When CaCu₂ZnGa [Imm2] is calculated with DFT (r2SCAN), the reflectance at 450 nm is 65 %, the reflectance at 550 nm is 76 %, the reflectance at 633 nm is 75 % and the reflectance at 650 nm is 74 %.
When Zr₂RuSi₂ [C2/m] is calculated with DFT (r2SCAN), the principal EFG component Vzz at the Ru site is 4.41 ×10²¹ V/m², the asymmetry parameter η of the Ru EFG tensor is 0.03, the magnitude of CQ(Ru) is 49.1 MHz and the maximum ruthenium nuclear quadrupole resonance (NQR) frequency is 14.7 MHz.